Np1 Ra2 S6 (No. 137) by r2SCAN+rVV10 => magnitude of the spin contribution to the neptunium magnetic moment in the presence of SOC 2.79 Bohr magnetons, net spin moment with SOC 2.87 μB per formula unit
Cs4 F7 Pu1 (No. 12) by r²SCAN => magnitude of the spin contribution to the plutonium magnetic moment in the presence of SOC 4.19 Bohr magnetons, net spin moment with SOC 4.86 μB per formula unit
L10 PdPt by r²SCAN => magnitude of the spin contribution to the palladium magnetic moment in the presence of SOC 0.00 Bohr magnetons, magnitude of the spin contribution to the platinum magnetic moment in the presence of SOC 0.00 Bohr magnetons, net spin moment with SOC 0.00 μB per formula unit
Cl6 Cr1 Hg1 Sb1 (No. 149) by r2SCAN+U+rVV10 => magnitude of the spin contribution to the chromium magnetic moment in the presence of SOC 2.74 Bohr magnetons
Br2 O2 Pb1 (No. 12) by r2SCAN+rVV10 => magnitude of the spin contribution to the oxygen magnetic moment in the presence of SOC 0.57 Bohr magnetons
TiTaPt6 (P4/mmm) by r²SCAN => magnitude of the spin contribution to the titanium magnetic moment in the presence of SOC 0.48 Bohr magnetons
Co1 Ga1 Ir1 V1 (No. 216) by r²SCAN => magnitude of the spin contribution to the vanadium magnetic moment in the presence of SOC 0.42 Bohr magnetons, magnitude of the spin contribution to the cobalt magnetic moment in the presence of SOC 1.63 Bohr magnetons, net spin moment with SOC 2.00 μB per formula unit
Ba2 Mg1 O6 Ta1 (No. 225) by r²SCAN => magnitude of the spin contribution to the oxygen magnetic moment in the presence of SOC 0.17 Bohr magnetons, net spin moment with SOC 1.00 μB per formula unit
Ce1 Ni1 Sb2 (No. 11) by r²SCAN => magnitude of the spin contribution to the cerium magnetic moment in the presence of SOC 0.90 Bohr magnetons
I12 Mg5 V1 (No. 12) by r2SCAN+U+rVV10 => magnitude of the spin contribution to the vanadium magnetic moment in the presence of SOC 2.69 Bohr magnetons
Co2 Sn3 (No. 167) by r²SCAN => magnitude of the spin contribution to the cobalt magnetic moment in the presence of SOC 0.86 Bohr magnetons, net spin moment with SOC 1.49 μB per formula unit
Br5 Li1 Pu1 Rb2 (No. 36) by r2SCAN+rVV10 => magnitude of the spin contribution to the plutonium magnetic moment in the presence of SOC 5.25 Bohr magnetons, net spin moment with SOC 5.86 μB per formula unit
C1 O4 Pu1 (No. 194) by r2SCAN+U => magnitude of the spin contribution to the plutonium magnetic moment in the presence of SOC 3.31 Bohr magnetons
Ta2NiPd9 (P4/mmm) by r²SCAN => magnitude of the spin contribution to the nickel magnetic moment in the presence of SOC 1.18 Bohr magnetons
Cu1 Mg1 Pu1 Se3 (No. 11) by r²SCAN => magnitude of the spin contribution to the plutonium magnetic moment in the presence of SOC 4.69 Bohr magnetons, net spin moment with SOC 4.86 μB per formula unit
Ca1 Mn1 O6 Te1 (No. 163) by r2SCAN+U => magnitude of the spin contribution to the manganese magnetic moment in the presence of SOC 2.61 Bohr magnetons
Cu1 F6 Hf1 (No. 225) by r²SCAN => magnitude of the spin contribution to the copper magnetic moment in the presence of SOC 0.82 Bohr magnetons, net spin moment with SOC 1.00 μB per formula unit
Mg1 Mn1 O6 Tl2 (No. 146) by r²SCAN => magnitude of the spin contribution to the manganese magnetic moment in the presence of SOC 2.49 Bohr magnetons
CsInUTe3 (P21/m) by r2SCAN+rVV10 => magnitude of the spin contribution to the uranium magnetic moment in the presence of SOC 2.30 Bohr magnetons, net spin moment with SOC 2.33 μB per formula unit
Br4 Cs2 I2 Pa1 (No. 12) by r2SCAN+rVV10 => magnitude of the spin contribution to the protactinium magnetic moment in the presence of SOC 0.90 Bohr magnetons, net spin moment with SOC 0.94 μB per formula unit
CoRh4Ir5 (P4/mmm) by r²SCAN => magnitude of the spin contribution to the cobalt magnetic moment in the presence of SOC 1.92 Bohr magnetons
Y2CoPt (Amm2) by r²SCAN => magnitude of the spin contribution to the cobalt magnetic moment in the presence of SOC 1.65 Bohr magnetons
Nb2 Ni3 Pt3 (No. 155) by r²SCAN => magnitude of the spin contribution to the nickel magnetic moment in the presence of SOC 0.26 Bohr magnetons
Cl4 F2 K2 Ta1 (No. 12) by r2SCAN+rVV10 => magnitude of the spin contribution to the tantalum magnetic moment in the presence of SOC 0.33 Bohr magnetons